Simulation summary

Compound & Space group & Case & Theory & Remark & Result & expt. \\
\hline
BaCuO$_{2}$ & R-3m & - & r2SCAN & - & magnetic moment per atom 0.2 μ_B/atom & - \\
hcp Ir & P6$_{3}$/mmc & - & r2SCAN & - & G-modulus 151 GPa; Young's modulus 400 GPa; Poisson's ratio σ 0.32; D$_{calc}$ 22.4 g/cm3; bulk modulus −V(∂P/∂V) 376 GPa; universal anisotropy factor A$_{U}$ 0.78 & Ir (Fm-3m): shear modulus = 209 GPa (polycrystal, 298 K), density = 22.4 g/cm³ (298 K, rounded value); Ir (fcc, Fm-3m): Young's modulus = 530 GPa (298 K, annealed), Poisson's ratio = 0.26 (298 K, annealed); Ir (phase not stated): bulk modulus = 355 GPa (measurement temperature between 1 and 300 K) \\
Np$_{3}$As$_{4}$ & I-43d & - & r2SCAN & - & Np 6d PDOS per atom integrated over occupied states 2.4; Np 5f PDOS per atom integrated over occupied states 4.0; mean energy of the filled neptunium 5f states measured from the Fermi level -0.86 eV; As 4s PDOS per atom integrated over occupied states 1.5; mean energy of the filled arsenic 4s states measured from the Fermi level -10.23 eV; As 4p PDOS per atom integrated over occupied states 3.4 & - \\
Pd$_{2}$AgZn$_{9}$ & P4/mmm & - & r2SCAN & - & unscreened Drude ħω_p 8.23 eV; minimum unscreened ħω_p over polarizations 8.03 eV; lowest plasmon energy 12.73 eV; Q$_{LSP}$ (−ε′/ε″) at 633 nm 0.96; solar absorptance of an opaque sample 21 %; T$_{vis}$ of a 10 nm film 27 % & - \\
Ca$_{2}$Pd$_{3}$In & R-3m & - & AM05 & - & theoretical band-gap energy 0.0 eV & - \\
Mg2Cd4SeTe5 & Pmm2 & neutral Te vacancy (site 4 of 5), 24-atom cell, from the pure elements & PET-OMat-S (machine-learned potential) & - & energy of formation 2.6 eV & - \\
BaC$_{2}$ & C2/c & - & HSE06+BSE & - & ground-state direct-exciton binding energy 0.650 eV & - \\
ScIrGa & Pnma & - & r2SCAN & - & single-crystal elastic constant C11 182 GPa; single-crystal elastic constant C12 110 GPa; single-crystal elastic constant C13 100 GPa; single-crystal elastic constant C22 216 GPa; single-crystal elastic constant C23 153 GPa; single-crystal elastic constant C33 220 GPa & - \\
SrAu$_{2}$Zn & Pnma & - & r2SCAN & - & bulk resistivity times mean free path along the axis where the product is largest 26.2 ×10⁻¹⁶ Ω m² & - \\
RbYIn$_{2}$Cl$_{6}$ & R3 & Br at the Cl position (Br$_{\mathrm{Cl}}$) (site 2 of 2), on 1 of 24 sublattice sites & MS-PBEl & doubtful: it includes the strain energy of another functional's geometry & energy of substitution 0.4 eV & - \\
LaMgFe2Al7 & Pbam & (010) surface, ending in Al over LaAl2 & r2SCAN & - & half the trace of the surface stress tensor (tensile positive) 0.3 N/m & - \\
Pt$_{3}$Ag$_{3}$Au & P6$_{3}$/m & - & r2SCAN & - & CIELAB lightness L* 83; colour parameter a* 1; color parameter b* 6; C*$_{ab}$ 6 & - \\